SbP5O14 (space group Pnma, orthorhombic), S_O center, site 8d at 0.01 0.63 0.16 | r2SCAN with HSE06 band edges (remark: further charges may be stable) | number of unpaired electrons per defect of charge +2 0.00 | number of unpaired electrons per defect of charge +1 1 | number of unpaired electrons per defect of charge 0 0.00
HoCd2 (space group P6/mmm) | r2SCAN | interband contribution to ε_2 at 3 eV 11 | interband contribution to ε_2 at 5 eV 6.7